* TiReSi (P-62m): TPSS formation enthalpy -0.8 eV/atom
* Zr2CN (P4/mmm): r²SCAN formation enthalpy -1.5 eV/atom